Computed values

Calculations on CrO6PuRb (space group P21, no. 4) with r²SCAN yield an energy above hull (E_hull) of 21 meV atom⁻¹, an energy of cohesion of 5.14 eV atom⁻¹, a theoretical density of 4.72 g/cm^3 and a formation energy with SOC of -2.433 eV atom⁻¹.

Calculations on palladium difluoride (PdF2) (space group P21/c, no. 14) with r2SCAN+rVV10 yield an energy above hull (E_hull) of 74 meV atom⁻¹, an energy of cohesion of 3.43 eV atom⁻¹ and a theoretical density of 5.96 g/cm^3. In experiments on PdF2 (phase not stated), the cohesive energy is 3.46 eV per atom (heats of formation). In experiments on PdF2 (tetragonal, P42/mnm), the density is 5.8 g/cm³.